First-principles data

When WRu3Si2 (#123) is calculated with DFT (PBEsol), the cell volume V is 77.96 Å³ and the number of formula units Z is 1.
We ran HISS on FeInF6 (#166) (remark: not the ground state) and found that its cell volume V (hexagonal axes, Z = 3) is 261.2 Å³.
When Ba2BiVN4 (P4mm) is calculated with r2SCAN meta-GGA, the cell volume V is 144.4 Å³, the number of atoms in the cell is 8 and the volume per atom is 18.04 Å³.
When V4NiSn (#124) is calculated with DFT (PBE), the cell volume V (Z = 2) is 179.6 Å³.
When ordered Ag2S0.5Se0.5 (#99) is calculated with SCAN+rVV10, the cell volume V is 135.7 Å³, the number of atoms in the cell is 6 and the volume per atom is 22.61 Å³.
We ran r2SCAN meta-GGA on TiMn2C2 (#166) and found that its cell volume V (hexagonal axes) is 153.3 Å³ and its number of atoms in the cell is 15.
When ordered KMg0.5Zn0.5F3 (#225) is calculated with r2SCAN+U, the cell volume V (40 atoms) is 517.2 Å³.
We ran r2SCAN meta-GGA on Ru3P2 (#164) and found that its cell volume V is 68.80 Å³, its number of atoms in the cell is 5 and its volume per atom is 13.76 Å³.
We ran r2SCAN meta-GGA on ZnBe2N2 (#164) and found that its cell volume V is 38.35 Å³ and its number of formula units Z is 1.
We ran SevenNet-l3i5 (machine-learned potential) on Ba2Mg4P2SbAs (I4mm) and found that its cell volume V (20 atoms) is 619.7 Å³.
When ordered ZnS0.5Se0.5 (#166) is calculated with DFT (PBEsol), the cell volume V (hexagonal axes, 24 atoms) is 409.3 Å³.
When Pd2PtAu (P4/mmm) is calculated with SevenNet-0 (machine-learned potential), the cell volume V (Z = 1) is 64.17 Å³.
We ran r2SCAN meta-GGA on Sc5As4S (#139) and found that its cell volume V is 399.4 Å³, its number of atoms in the cell is 20 and its volume per atom is 19.97 Å³.
When CdZn5S4Se2 (#156) is calculated with PET-MAD-S 1.6 (machine-learned potential), the cell volume V (12 atoms) is 258.3 Å³ and the volume per atom is 21.53 Å³.
When Cs2LaLuO4 (#164) is calculated with r2SCAN+rVV10, the cell volume V is 153.4 Å³ and the number of atoms in the cell is 8.
We ran vdW-DF3-opt2 on Ta2S (P4/nmm) and found that its cell volume V is 100.6 Å³ and its number of formula units Z is 2.